DFT results

Task: estimate the r2SCAN+rVV10 result for lanthanum oxyselenide (0001) (P-3m1) covered by Zr₅Si₃(0001) (P6₃/mcm) (remark: this method failed a lab check: work of separation).
Answer: interfacial work of separation 1.76 J/m²

Task: estimate the r2SCAN+rVV10 result for ScAlCO(10-11) (R-3m) covered by gold(100) (Fm-3m) (remark: this method failed a lab check: work of separation).
Answer: interfacial work of separation 2.09 J/m²

Task: estimate the r2SCAN+rVV10 result for the tantalum pentoxide (100)–tin(100) interface (remark: this method failed a lab check: a work of adhesion's change between two substrates).
Answer: interfacial work of separation 0.47 J/m², metal–substrate work of adhesion Wa (not exceeding 2σ_metal) 0.47 J/m² and wetting angle θ 102 degrees

Task: estimate the r2SCAN+rVV10 result for LaCuO₂(01-12) (R-3m) covered by tantalum nitride (10-10) (P-6m2), lattice match 2 (remark: this method failed a lab check: work of separation).
Answer: interfacial work of separation 1.05 J/m²

Task: estimate the r2SCAN+rVV10 result for alumina(11-23) (R-3c) covered by OsAs₂(010) (Pnnm), lattice match 2.
Answer: interfacial work of separation 0.821 J/m², minimum atom–atom distance between film and substrate 1.95 Å and interfacial dipole energy 0.361 eV

Task: estimate the r2SCAN+rVV10 result for bismuth oxytelluride (103) (I4/mmm) covered by lead selenide (110) (Fm-3m).
Answer: interfacial work of separation 0.618 J/m² and minimum atom–atom distance between film and substrate 2.36 Å

Task: estimate the r2SCAN+rVV10 result for Hf₂Ge(211) (I4/mcm) covered by aluminum(110) (Fm-3m).
Answer: interfacial work of separation 2.53 J/m², minimum atom–atom distance between film and substrate 2.51 Å and V_CPD -0.0995 eV

Task: estimate the r2SCAN+rVV10 result for Rb₂PtC₂(10-10) (P-3m1) covered by Zr₅Te₄(110) (I4/m) (remark: this method failed a lab check: work of separation).
Answer: interfacial work of separation 0.36 J/m²

Task: estimate the r2SCAN+rVV10 result for Zn₂PN₃(100) (Cmc2₁) covered by NbIr₃(111) (Pm-3m) (remark: this method failed a lab check: work of separation).
Answer: interfacial work of separation 2.22 J/m²

Q: What does r2SCAN+rVV10 give for hafnium oxide (100) (Pca2₁) covered by tungsten(100) (Pm-3n) (remark: this method failed a lab check: work of separation)?
A: The interfacial work of separation is 2.73 J/m².

Q: What does r2SCAN+rVV10 give for Ba₃In₂O₆(001) (I4/mmm) covered by tantalum nitride (100) (Fm-3m) (remark: this method failed a lab check: work of separation)?
A: The interfacial work of separation is 1.67 J/m².

Q: What does r2SCAN+rVV10 give for niobium carbide (100) (Fm-3m) covered by magnesium(10-10) (P6₃/mmc)?
A: The interfacial work of separation is 1.65 J/m², the minimum atom–atom distance between film and substrate is 2.18 Å and the V_CPD is -0.111 eV.

Q: What does r2SCAN+rVV10 give for Pnma SrCO3(101) on I-42m Zr3GeO8(001)?
A: The interfacial work of separation is 0.91 J/m², the minimum atom–atom distance between film and substrate is 2.40 Å and the interfacial dipole energy is -1.50 eV.

Q: What does r2SCAN+rVV10 give for tellurium dioxide (101) (P4₁2₁2) covered by silicon carbide (110) (F-43m)?
A: The interfacial work of separation is 1.73 J/m², the minimum atom–atom distance between film and substrate is 1.67 Å and the interfacial dipole energy is 0.83 eV.

Q: What does r2SCAN+rVV10 give for Fm-3m Al(111) on R-3m Bi2Te3(0001) (remark: this method failed a lab check: work of separation)?
A: The interfacial work of separation is 0.46 J/m².

Q: What does r2SCAN+rVV10 give for nickel oxide (100) (Fm-3m) covered by barium tungstate (001) (I4₁/a)?
A: The interfacial work of separation is 0.83 J/m², the minimum atom–atom distance between film and substrate is 2.16 Å and the interfacial dipole energy is -0.30 eV.

Q: What does r2SCAN+rVV10 give for beryllium oxide (10-10) (P6₃mc) covered by TiAlN₂(110) (P4/mmm) [rock salt (100)] (remark: this method failed a lab check: work of separation)?
A: The interfacial work of separation is 1.19 J/m².

Q: What does r2SCAN+rVV10 give for Fm-3m HfO2(110) on Amm2 BaTiO3(010)?
A: The interfacial work of separation is 1.96 J/m², the minimum atom–atom distance between film and substrate is 1.92 Å and the interfacial dipole energy is 0.745 eV.

Task: estimate the r2SCAN+rVV10 result for gallium nitride (111)B (F-43m) covered by calcium magnesium nitride (0001) (P-3m1), lattice match 3.
Answer: interfacial work of separation 2.72 J/m², minimum atom–atom distance between film and substrate 2.00 Å and interfacial dipole energy -2.59 eV

Q: What does r2SCAN+rVV10 give for barium hydride (001) (Pnma) covered by tristrontium silicate (101) (P4/ncc)?
A: The interfacial work of separation is 1.12 J/m², the minimum atom–atom distance between film and substrate is 2.41 Å and the interfacial dipole energy is 0.97 eV.

Task: estimate the r2SCAN+rVV10 result for RbErS₂(10-14) (R-3m) covered by indium fluoride (01-12) (R-3c).
Answer: interfacial work of separation 0.764 J/m², minimum atom–atom distance between film and substrate 2.16 Å and interfacial dipole energy -0.0421 eV

Q: What does r2SCAN+rVV10 give for Cu₂HgSiTe₄(103) (I-42m) covered by Ba₄Ta₂O₉(0001) (P6₃/m)?
A: The interfacial work of separation is 0.61 J/m², the minimum atom–atom distance between film and substrate is 1.62 Å and the interfacial dipole energy is -2.26 eV.

Q: What does r2SCAN+rVV10 give for NbIr(101) (P4/mmm) covered by lanthanum monotelluride (100) (Fm-3m)?
A: The interfacial work of separation is 2.47 J/m², the minimum atom–atom distance between film and substrate is 2.80 Å and the V_CPD is -1.62 eV.

Q: What does r2SCAN+rVV10 give for barium fluoride (110) (Fm-3m) covered by tin selenide (010) (Cmcm)?
A: The interfacial work of separation is 0.37 J/m², the minimum atom–atom distance between film and substrate is 3.00 Å and the interfacial dipole energy is 0.90 eV.